- monoclinic Fe4Sn5Si3 (C2, monoclinic), lattice parameters set to Fe4Si3Ge5 values: DFT (PBEsol) avg. NN distance rNN 2.209 angstrom, average distance from the Sn site to its 3 nearest neighbors 2.355 angstrom
- tetragonal CoPt2Cu (P4/mmm, tetragonal), (110) facet, 7.6 Å slab: r2SCAN meta-GGA avg. NN distance rNN 2.605 angstrom, slab thickness d between the centres of the outermost atoms 5.783 angstrom, minimum nearest-neighbour distance 2.589 angstrom
- monoclinic Ru3AgCu4 (Cm, monoclinic), lattice parameters set to Co3AgCu4 values: r2SCAN meta-GGA avg. NN distance rNN 2.483 angstrom, average distance from the Ru site to its 12 nearest neighbors 2.575 angstrom
- monoclinic MgPbHg2S4 (Cm, monoclinic), lattice parameters set to MgCdHg2S4 values: DFT (PBEsol) avg. NN distance rNN 2.471 angstrom, average distance from the Pb site to its 4 nearest neighbors 2.758 angstrom
- MgPd3P, slab cut parallel to the (010) plane, ~8 Å thick, indexed on the ordered crystal's axes, outermost Mg replaced by Zn: DFT (PBEsol) avg. NN distance rNN 2.357 angstrom, vertical distance between the top and bottom atoms 6.109 angstrom, distance from a substituted site to the nearest host atom in the film 2.556 angstrom
- Pb2Si3C2Ge3 (R3m), on the lattice of Hf2Si3C2Ge3: r2SCAN meta-GGA avg. NN distance rNN 2.146 angstrom, first-shell ⟨d⟩ at the Pb site 2.647 angstrom
- TiZr2Pt (Ama2), on the lattice of TiNb2Pt: r2SCAN meta-GGA avg. NN distance rNN 2.608 angstrom, average distance from the Zr site to its 14 nearest neighbors 2.980 angstrom
- trigonal CsMnInCl6 (P312, trigonal), (11-20) facet, 13.1 Å slab: HSE06 hybrid DFT avg. NN distance rNN 2.572 angstrom, slab thickness d between the centres of the outermost atoms 12.92 angstrom, minimum nearest-neighbour distance 2.290 angstrom
- cubic plutonium dodecaboride (Fm-3m, cubic), +3% axial strain along [001] at fixed cross-section: DFT (PBEsol) avg. NN distance rNN 1.796 angstrom, shortest B–neighbor distance in the first coordination shell 1.713 angstrom, largest B–ligand distance in the first coordination shell 1.796 angstrom
- tetragonal CaMnRuGe2 (I-4m2, tetragonal), 120° spin spiral: DFT (PBEsol) avg. NN distance rNN 2.571 angstrom
- rhombohedral aluminum carbide, +2.25% [1-100]/[0001] shear strain: r2SCAN meta-GGA avg. NN distance rNN 1.960 angstrom, shortest Al–neighbor distance in the first coordination shell 1.915 angstrom, largest Al–ligand distance in the first coordination shell 2.161 angstrom
- SrPd2InSn, (100) film, about 9 Å thick (on the ordered crystal's own axes), with Pb for the outermost Sn: DFT (PBEsol) avg. NN distance rNN 2.745 angstrom, vertical distance between the top and bottom atoms 8.103 angstrom, distance from a substituted site to the nearest host atom in the film 2.722 angstrom
- rock-salt gallium telluride (Fm-3m, cubic), +6.75% [001]/[110] shear strain: r2SCAN meta-GGA avg. NN distance rNN 2.931 angstrom, shortest Ga–neighbor distance in the first coordination shell 2.931 angstrom, largest Ga–ligand distance in the first coordination shell 2.932 angstrom
- Y4Rh2Au, slab cut parallel to the (10-11) plane, ~12 Å thick, indexed on the ordered crystal's axes, outermost Y replaced by La: DFT (PBEsol) avg. NN distance rNN 2.793 angstrom, vertical distance between the top and bottom atoms 11.72 angstrom, distance from a substituted site to the nearest host atom in the film 2.551 angstrom
- PdCuGa, (100) film, about 8 Å thick, with Pt for the outermost Cu: DFT (PBEsol) avg. NN distance rNN 2.530 angstrom, vertical distance between the top and bottom atoms 6.566 angstrom, distance from a substituted site to the nearest host atom in the film 2.478 angstrom
- rhombohedral Rb3AuSeS (R3c, rhombohedral), lattice parameters set to K3AuSeS values: r2SCAN meta-GGA avg. NN distance rNN 2.792 angstrom, average distance from the Rb site to its 6 nearest neighbors 3.352 angstrom